{"compound": "CsGdHgSe₃", "space_group": "Cmcm, No. 63", "method": "HSE06+D3", "remark": "in its own antiferromagnetic order", "net magnetic moment [μB per formula unit]": 0.00}
{"compound": "laurionite-type lead hydroxyiodide", "method": "DFT-PBE", "net magnetic moment [μB per formula unit]": 0.00}
{"compound": "Mn₂FeAl", "space_group": "P4/mmm, No. 123", "method": "DFT-r2SCAN", "remark": "doubtful: it relaxed to a cell whose proportions differ from the given one's by over 8%; another spin order may be lower", "net magnetic moment [μB per formula unit]": 9.16}
{"compound": "CsLaRu₂O₇", "space_group": "P4/mmm, No. 123", "method": "DFT-PBEsol", "net magnetic moment [μB per formula unit]": 0.00}
{"compound": "Si₂Te", "space_group": "Cmcm, No. 63", "method": "r2SCAN+rVV10", "net magnetic moment [μB per formula unit]": 0.00}
{"compound": "Ba₃La₂ZnPb₃", "space_group": "P6₃/mcm, No. 193", "method": "DFT-r2SCAN", "net magnetic moment [μB per formula unit]": 0.00}
{"compound": "CoPt", "space_group": "Pnma, No. 62", "method": "DFT-PBE", "net magnetic moment [μB per formula unit]": 2.33}
{"compound": "K₂Cu₄Fe₂S₅", "space_group": "Cmmm, No. 65", "method": "DFT-r2SCAN", "net magnetic moment [μB per formula unit]": 0.00}
{"compound": "BaNiZnBr₆", "space_group": "P312, No. 149", "method": "r2SCAN+rVV10", "remark": "another spin order may be lower", "net magnetic moment [μB per formula unit]": 2.00}
{"compound": "LiMg₈Mn₂ScV₃O₁₅", "space_group": "Cm, No. 8", "method": "DFT-HSE06", "net magnetic moment [μB per formula unit]": 0.00}
{"compound": "GdAlH₆", "space_group": "R3̄m, No. 166", "method": "HSEsol", "remark": "other calculations of this phase find no net moment", "net magnetic moment [μB per formula unit]": 7.00}
{"compound": "CuFeInO₄", "space_group": "P2/m, No. 10", "method": "r2SCAN+U", "net magnetic moment [μB per formula unit]": 0.00}